First-principles data

We ran SevenNet-l3i5 (machine-learned potential) on the Mn-Fe-Ni compound MnFe2Ni [P4mm] and found that its cell volume is 45.01 Å³ and its number of formula units Z is 1.
We ran r²SCAN+rVV10 on La3YO (lanthanum yttrium oxide) [Pm-3m] and found that its cell volume is 137.8 Å³, its number of atoms in the cell is 5 and its volume per atom is 27.55 Å³.